According to DFT (r2SCAN), Ti5Cr (No. 123) has a lowest optical phonon at the zone centre (negative if imaginary) of 72.13 cm⁻¹.

According to DFT (r2SCAN), L12 Pt3Ni (shear strain of +4.5% between the [110] and [001] directions) has a lowest optical phonon at the zone centre (negative if imaginary) of 107.2 cm⁻¹.

According to hybrid DFT (HSE06), AuInSTe (No. 9) has a lowest optical phonon at the zone centre (negative if imaginary) of 25.43 cm⁻¹.

According to hybrid DFT (HSE06), HgTaPd (P4/nmm) has a lowest optical phonon at the zone centre (negative if imaginary) of 19.45 cm⁻¹.

At the MACE-MPA-0 (machine-learned potential) level, Sr2Au2ZnSi5 (No. 38) (uniaxial [100] strain of +1%) shows a lowest optical phonon at the zone centre (negative if imaginary) of 61.02 cm⁻¹.

According to MACE-MPA-0+D3(BJ) (machine-learned potential), Zr2Sn3S10 (No. 164) has a lowest optical phonon at the zone centre (negative if imaginary) of 18.36 cm⁻¹.

At the DFT-PBEsol level, AgHg2InSe2S2 (Cm) shows a lowest optical phonon at the zone centre (negative if imaginary) of 17.79 cm⁻¹.

According to DFT (LDA), rock-salt SrO (Fm-3m) (+1.6% biaxial strain in the (001) plane, other dimensions held) has a lowest optical phonon at the zone centre (negative if imaginary) of 183.8 cm⁻¹, a mean electronic relative permittivity of 3.854, a long-wavelength refractive index (mean over directions) of 1.963 and a birefringence (extraordinary less ordinary index) of 0.003. In experiments on unstrained SrO (Fm-3m), the electronic permittivity is 3.3 (square of refractive index). In experiments on unstrained SrO (rock-salt, Fm-3m), the refractive index is 1.87 (at 589 nm).

At the DFT-PBEsol level, Cd5SSeTe3 (No. 160) (lattice parameters set to Hg5SSeTe3 values) shows a lowest optical phonon at the zone centre (negative if imaginary) of 21.41 cm⁻¹.

According to PET-OMat-S (machine-learned potential), HfSc2Zn3 (No. 123) has a lowest optical phonon at the zone centre (negative if imaginary) of 87.43 cm⁻¹.

At the DFT (r2SCAN) level, Pb3S2BrCl (No. 8) shows a lowest optical phonon at the zone centre (negative if imaginary) of 36.41 cm⁻¹.

At the PET-OMat-S (machine-learned potential) level, Au2ScAsSe4 (I-4) shows a lowest optical phonon at the zone centre (negative if imaginary) of -29.64 cm⁻¹.

At the HISS level, BaAuO2 (No. 194) (remark: doubtful: the run may have ended in a false, metastable or unconverged electronic or spin state) shows a lowest optical phonon at the zone centre (negative if imaginary) of -560.1 cm⁻¹.

According to DFT-PBEsol, Ni2In (Fd-3m) has a lowest optical phonon at the zone centre (negative if imaginary) of 79.14 cm⁻¹.

At the DFT-PBEsol level, γ-TaNO shows a lowest optical phonon at the zone centre (negative if imaginary) of 68.23 cm⁻¹, a mean electronic relative permittivity of 7.494 and a long-wavelength refractive index (mean over directions) of 2.737.